DFT results

At the DFT (r2SCAN) level, the (010) face of orthorhombic AlIrO4 in No. 65 (top layer O, then AlIrO2) shows a site-projected magnetic moment of the outermost Ir atoms of 0.67 μ_B.
At the DFT (r2SCAN) level, the (112) face of orthorhombic Co3Rb2S4 in No. 72 (top layer S, then Rb) shows a site-projected magnetic moment of the outermost Co atoms of 2.06 μ_B.
At the DFT (r2SCAN) level, the (011) face of monoclinic BCo2Ta in No. 14 (top layer B, then Co) shows a site-projected magnetic moment of the outermost Co atoms of 1.24 μ_B.
At the r2SCAN+rVV10 level, the (100) face of monoclinic CeK3P2S8 in No. 14 (top layer P, then 2 S) shows a site-projected magnetic moment of the outermost Ce atoms of 0.78 μ_B.
According to DFT (r2SCAN), the (11-20) face of rhombohedral O6RhSr4 in No. 167 (top layer 2 Sr, then 2 O) has a site-projected magnetic moment of the outermost Rh atoms of 0.51 μ_B.